At the MACE-MPA-0 (machine-learned potential) level, As4 Ga5 Sb1 (I-4m2) shows a lowest ω_opt(Γ) (< 0 if imaginary) of 51.75 cm-1. According to DFT-PBEsol, Ag1 Ba1 In1 Zn1 (R3m) has a lowest ω_opt(Γ) (< 0 if imaginary) of 62.22 cm-1. According to SevenNet-0 (machine-learned potential), Ga1 K1 O2 (I-42d) has a lowest ω_opt(Γ) (< 0 if imaginary) of 84.88 cm-1. According to DFT (LDA), Cr2 S3 Se1 (P3m1) has a lowest ω_opt(Γ) (< 0 if imaginary) of 25.06 cm-1. At the DFT-r2SCAN level, Li2AgBiBr6 (R3) (on the lattice of Li2AgBiCl6) shows a lowest ω_opt(Γ) (< 0 if imaginary) of 36.94 cm-1, a mean electronic dielectric constant ε_∞ of 4.904, an orientationally averaged refractive index in the long-wavelength limit of 2.215 and a double refraction (n_e − n_o) of -0.067. At the DFT-HSE06 level, ScRhNi2 (P4/mmm) (remark: doubtful: it relaxed to a cell whose proportions differ from the given one's by over 8%) shows a lowest ω_opt(Γ) (< 0 if imaginary) of 152.9 cm-1. According to PET-MAD-S 1.6 (machine-learned potential), Al2 As1 B3 P4 (R3m) has a lowest ω_opt(Γ) (< 0 if imaginary) of 87.20 cm-1. According to DFT-PBEsol, ZnAl6SiN8 (P-42m) has a lowest ω_opt(Γ) (< 0 if imaginary) of 170.0 cm-1, a mean electronic dielectric constant ε_∞ of 4.920, an average lattice thermal conductivity at 300 K of 56.59 W/m-K, a lattice contribution to the thermal conductivity normal to the c axis at 300 K of 59.36 W/m-K, a lattice contribution to the c-axis thermal conductivity at 300 K of 51.05 W/m-K and a Tr(κ_L)/3 at 300 K with zero isotopic mass variance of 59.23 W/m-K. According to DFT-r2SCAN, GaAl2P3 (Imm2) (+1% uniaxial strain along [100]) has a lowest ω_opt(Γ) (< 0 if imaginary) of 124.9 cm-1, an average lattice thermal conductivity at 300 K of 45.38 W/m-K and a Tr(κ_L)/3 at 300 K with zero isotopic mass variance of 46.59 W/m-K. At the rVV10 level, ZrSn2S2Se4 (C2/m) (at 2 GPa) shows a lowest ω_opt(Γ) (< 0 if imaginary) of 28.31 cm-1. At the rVV10 level, Se2 Ta3 (I4/mmm) shows a lowest ω_opt(Γ) (< 0 if imaginary) of 53.79 cm-1. At the DFT-PBEsol level, Ge3 Mo1 Si1 W1 (Cm) (+0.5% uniaxial strain along [100]) shows a lowest ω_opt(Γ) (< 0 if imaginary) of 125.0 cm-1.